Task: estimate the r2SCAN meta-GGA result for Co₇Ni₂Ir (space group C2/m).
Answer: average Bader volume per Co atom 10.6 Å³, average Bader volume per Ni atom 11.0 Å³ and average Bader volume per Ir atom 15.9 Å³

Q: What does r2SCAN meta-GGA give for Mg₄La₄CdHg₃In₄ (space group P4̄3m) (in the Mg₄La₄Zn₃CdIn₄ lattice)?
A: The incompressibility is 65 GPa.

Task: estimate the HSE06 + spin-orbit coupling result for GeSbTe3 (space group R-3).
Answer: Seebeck coefficient at zero doping and T = 300 K -358 uV/K, Seebeck coefficient at zero doping and T = 600 K -160 uV/K and Seebeck coefficient at zero doping and T = 900 K -102 uV/K

Task: estimate the r2SCAN + spin-orbit coupling result for La₂GeI₂ (space group P3̄m1) (remark: The undoped crystal's own electrons and holes change the coefficient by 10 μV/K or more up to 10¹⁹ per cm³ at 600 K and up to 10²⁰ at 900 K, and the second set's often at heavier doping and lower temperature too. Those values, of which some even have their sign reversed, hang on the gap, and on giving electrons and holes the same relaxation time. r2SCAN usually makes a gap too narrow. HSE06 gives these bands a gap of 0.55 eV).
Answer: undoped thermopower S at 300 K with relaxation time inversely proportional to the DOS -727 uV/K, undoped thermopower S at 600 K with relaxation time inversely proportional to the DOS -437 uV/K and undoped thermopower S at 900 K with relaxation time inversely proportional to the DOS -320 uV/K

Q: What does r2SCAN+rVV10 give for glassy S₄₈Sb₅Te₄₇ (remark: a learned potential made the glass; its conductivities tend to be high)?
A: The Cahill-Watson-Pohl minimum thermal conductivity at T = 300 K is 0.27 W/m·K, the Cahill–Pohl κ_min in the high-temperature limit is 0.27 W/m·K, the longitudinal elastic wave speed is 2.32 km/s and the transverse acoustic velocity is 1.23 km/s.

Q: What does r2SCAN meta-GGA give for a (011)-oriented surface of Rb₆As₂TeSe₃S₄ (space group P2₁/m)?
A: The surface ionization energy is 4.92 eV.

Q: What does r2SCAN+rVV10 give for C₁₁H₁₁Cl₄N₃OPd (space group P1̄)?
A: The energy above the convex hull is 201 meV/atom, the atomisation energy per atom is 4.72 eV atom⁻¹ and the density is 2.15 g/cc.

Q: What does r2SCAN+rVV10 give for cubic CdS (space group F4̄3m)?
A: The G is 16 GPa and the elastic modulus is 44 GPa.
As measured, CdS (P63mc) has a shear modulus of 15 GPa and a Young's modulus of 41 GPa (polycrystal, 298 K).